Computed values

1. orthorhombic La$_{3}$Pt$_{4}$In$_{4}$ (#71): DFT-r2SCAN wavelength of the dip in reflectivity 560 nm, R at the reflectance dip 44 %
2. cubic Pd$_{3}$S$_{4}$ (#227): DFT-r2SCAN wavelength of the dip in reflectivity 440 nm, R at the reflectance dip 39 %
3. NbFeRuIr (Pmmm): DFT-r2SCAN wavelength of the dip in reflectivity 720 nm, R at the reflectance dip 56 %
4. monoclinic Ba$_{3}$Ga$_{2}$Si$_{4}$ (#12): DFT-r2SCAN wavelength of the dip in reflectivity 630 nm, R at the reflectance dip 30 %
5. Y3Pd8Zn (R3m): DFT-r2SCAN wavelength of the dip in reflectivity 680 nm, R at the reflectance dip 51 %
6. hexagonal BaTl$_{2}$ (#194): DFT-r2SCAN wavelength of the dip in reflectivity 430 nm, R at the reflectance dip 52 %
7. tetragonal La$_{4}$YP$_{5}$ (#87): r2SCAN+rVV10 wavelength of the dip in reflectivity 480 nm, R at the reflectance dip 30 %
8. tetragonal YZr$_{4}$Ir$_{5}$ (#123): DFT-r2SCAN wavelength of the dip in reflectivity 510 nm, R at the reflectance dip 36 %
9. tetragonal Ba$_{2}$Mg$_{3}$AgGe$_{4}$ (#115): DFT-r2SCAN wavelength of the dip in reflectivity 640 nm, R at the reflectance dip 29 %
10. La4Bi2AsP (P2/m): r2SCAN+rVV10 wavelength of the dip in reflectivity 610 nm, R at the reflectance dip 31 %
11. rhombohedral YMg$_{2}$AgAu$_{4}$ (#166): DFT-r2SCAN wavelength of the dip in reflectivity 460 nm, R at the reflectance dip 56 %
12. tetragonal Sr$_{4}$HgTl$_{3}$ (#139): DFT-r2SCAN wavelength of the dip in reflectivity 540 nm, R at the reflectance dip 54 %
13. monoclinic Sc$_{6}$GeTe$_{5}$ (#12): DFT-r2SCAN wavelength of the dip in reflectivity 700 nm, R at the reflectance dip 25 %
14. Y3GeTe2 (C2/m): r2SCAN+rVV10 wavelength of the dip in reflectivity 410 nm, R at the reflectance dip 29 %
15. monoclinic LaN$_{2}$ (#15): DFT-r2SCAN wavelength of the dip in reflectivity 490 nm, R at the reflectance dip 19 %
16. hexagonal DyZnIn (#194): DFT-r2SCAN wavelength of the dip in reflectivity 490 nm, R at the reflectance dip 41 %